Simulation summary

Q: What does G₀W₀@r2SCAN give for orthorhombic lutetium hafnium nitride (Lu3HfN4) (space group Cmmm) (start: r²SCAN)?
A: The τ_e at 2 eV (G₀W₀) is 8.0 fs, the electron inelastic mean free path λ at 2 eV in the G0W0 approximation is 6.2 nm and the electron inelastic mean free path λ at 5 eV in the G0W0 approximation is 1.7 nm.

Q: What does G₀W₀@r2SCAN give for tetragonal calcium indium phosphide (CaInP) (space group P4/nmm)?
A: The τ_e at 2 eV (G₀W₀) is 7.1 fs, the electron inelastic mean free path λ at 2 eV in the G0W0 approximation is 7.1 nm, the electron inelastic mean free path λ at 5 eV in the G0W0 approximation is 1.9 nm, the quasihole lifetime at 2 eV from one-shot GW is 1.8 fs and the G0W0 hole inelastic mean free path at 2 eV is 0.9 nm.

Q: What does G₀W₀@r2SCAN give for LuCu4In (space group F-43m)?
A: The τ_e at 2 eV (G₀W₀) is 19.2 fs, the electron inelastic mean free path λ at 2 eV in the G0W0 approximation is 7.2 nm, the electron inelastic mean free path λ at 5 eV in the G0W0 approximation is 1.78 nm, the quasihole lifetime at 2 eV from one-shot GW is 22.1 fs and the G0W0 hole inelastic mean free path at 2 eV is 4.4 nm.